{"compound": "tetragonal Br2 Cl2 Fr2 Pb1", "space_group": "I4/mmm, #139", "method": "r²SCAN shifted to the HSE06 gap + SOC", "refractive index at 589 nm (across c)": 2.05, "refractive index at 589 nm (along c)": 1.99}
{"compound": "rhombohedral C12H25Cl3CuN4", "space_group": "R3, #146", "method": "r²SCAN+rVV10", "elastic constant (C15) [GPa]": 0.0}